Cu2HgSiSe2S2 (C2) by Boltzmann equation in r²SCAN → share of the lattice thermal conductivity that is tunnelling between modes in r2SCAN at 300 K 8.00 %, ratio of the best direction's lattice thermal conductivity to the worst's at 300 K by the Boltzmann equation in r2SCAN 1.48, lattice thermal conductivity in its worst direction at 300 K by the Boltzmann equation in r2SCAN 1.02 W/(m K), mean width of the phonons, as a share of their frequency, in r2SCAN at 300 K 4.3 %, mean lattice thermal conductivity at 300 K by the Boltzmann equation in r2SCAN 1.29 W/(m K)